Simulation summary

Crystal, Space group, Functional, Result
Y₃Pt₄Si₂, C2/m, DFT-r2SCAN, mean atoms-in-molecules (AIM) charge on Y 1.82 e; mean atoms-in-molecules (AIM) charge on Pt -1.66 e; mean atoms-in-molecules (AIM) charge on Si 0.59 e
HfNbZn, Amm2, DFT-r2SCAN, bulk modulus B 130 GPa
RbHgScTe₃, Cmcm, r2SCAN+rVV10, rubidium 4p occupation number per atom 6.0; occupied Rb 4p band center relative to the valence band maximum -11.70 eV; mercury 5d occupation number per atom 9.9; occupied Hg 5d band center relative to the valence band maximum -7.43 eV; scandium 3d occupation number per atom 1.6; occupied Sc 3d band center relative to the valence band maximum -2.33 eV
Hf4TiIn, C2/m, DFT-r2SCAN, Vzz(Ti) -4.75 ×10²¹ V/m²; ηQ(Ti) 0.68; magnitude of the Ti quadrupole coupling constant 28.4 MHz; max. NQR freq. (Ti) 5.78 MHz; Vzz(In) 2.88 ×10²¹ V/m²; ηQ(In) 0.85